{"formula": "VRu2Pd", "sg": "P4/mmm", "xc": "DFT-r2SCAN", "unit cell volume (4 atoms) [Å³]": 54.52, "volume per atom [Å³]": 13.63}